AlGaSb2(001) contacted by VB by r2SCAN -> specific interfacial energy 2.05 J/m²
BP(001) contacted by LaGa2 by r2SCAN -> specific interfacial energy 0.50 J/m²
diamond(100) contacted by Pd3B by r2SCAN -> specific interfacial energy 4.37 J/m²
Au5Sn on InAs(110) by r2SCAN -> specific interfacial energy 0.22 J/m²
AlSb(001) contacted by Zr2Rh by r2SCAN -> specific interfacial energy 0.10 J/m²
Si(110) contacted by TaSi2, with segregated O by r2SCAN -> specific interfacial energy 0.65 J/m²
Si(111) contacted by NiSi, with segregated La by r2SCAN -> specific interfacial energy 0.71 J/m²
Si(110) contacted by Sc3Si5, with segregated Sb by r2SCAN -> specific interfacial energy 0.74 J/m²